DFT results

Compound	Symmetry	Case	expt.	Theory	Result
YTaRu2	Fm-3m	-	-	r2SCAN	energy above hull 87 meV/atom; cohesive energy 6.54 eV/atom; states at Fermi level 0.14 per eV per atom; unenhanced Sommerfeld coefficient 1.36 mJ/(mol K²); density 11.36 g/cm³; formation energy with spin-orbit coupling -0.375 eV/atom
Ni2RuIr	Cm	-	-	r2SCAN	energy above hull 73 meV/atom; cohesive energy 5.64 eV/atom; states at Fermi level 0.95 per eV per atom; unenhanced Sommerfeld coefficient 8.92 mJ/(mol K²); density 13.92 g/cm³; formation energy with spin-orbit coupling 0.039 eV/atom
Ag5Ge2O6	P-31m	-	-	r2SCAN	energy above hull 72 meV/atom; cohesive energy 3.86 eV/atom; states at Fermi level 0.13 per eV per atom; unenhanced Sommerfeld coefficient 4.2 mJ/(mol K²); density 8.01 g/cm³
AgCo$_4$Sc$_5$	P4/mmm	-	-	r2SCAN, quasi-harmonic to first order, at constant pressure, with the electrons' part, if any	heat capacity at constant pressure at 300 K by r2SCAN 239 J/(mol K)
Fe$_2$V$_5$	C2/m	-	-	r2SCAN	energy above hull 18 meV/atom; cohesive energy 4.74 eV/atom; states at Fermi level 0.70 per eV per atom; unenhanced Sommerfeld coefficient 11.55 mJ/(mol K²); density 6.85 g/cm³
Cu$_2$P$_7$	C2/m	-	-	r2SCAN	isochoric heat capacity (50 K) 32.4 J/(mol K); isochoric heat capacity (100 K) 87.3 J/(mol K); isochoric heat capacity (200 K) 158.4 J/(mol K); isochoric heat capacity (298 K) 189.0 J/(mol K); isochoric heat capacity (600 K) 214.2 J/(mol K); isochoric heat capacity (1000 K) 220.5 J/(mol K)
MgAg5Zn2Ga	Cmc21	-	-	r2SCAN	energy above hull 59 meV/atom; cohesive energy 2.45 eV/atom; states at Fermi level 0.29 per eV per atom; unenhanced Sommerfeld coefficient 6.21 mJ/(mol K²); density 8.33 g/cm³
skutterudite Fe$_4$LaAs$_{12}$	-	-	Sommerfeld coefficient 134 mJ/(mol K²) (filled skutterudite, from fit above the Curie temperature, specific heat)	r2SCAN	energy above hull 0.0 meV/atom; cohesive energy 3.69 eV/atom; states at Fermi level 0.41 per eV per atom; unenhanced Sommerfeld coefficient 16.5 mJ/(mol K²); density 7.31 g/cm³
NiLiNa$_2$H$_6$	Fm-3m	at 6 GPa	-	PBEsol+DMFT	electronic heat capacity coefficient γ 6.09 mJ/(mol K²)
AuRhSb$_4$	P2$_1$/c	-	-	r2SCAN	energy above hull 27 meV/atom; cohesive energy 3.46 eV/atom; states at Fermi level 0.20 per eV per atom; unenhanced Sommerfeld coefficient 2.88 mJ/(mol K²); density 9.29 g/cm³; formation energy with spin-orbit coupling -0.292 eV/atom
Pt$_2$Ir$_3$Rh$_2$	Cmmm	-	-	r2SCAN	energy above hull 70 meV/atom; cohesive energy 6.19 eV/atom; states at Fermi level 1.14 per eV per atom; unenhanced Sommerfeld coefficient 18.76 mJ/(mol K²); density 18.95 g/cm³; formation energy with spin-orbit coupling 0.036 eV/atom
In$_4$Rh$_2$IrBa	R-3m	+3% biaxial strain in the (11-20) plane	-	PBEsol+DMFT	electronic heat capacity coefficient γ 11.432 mJ/(mol K²)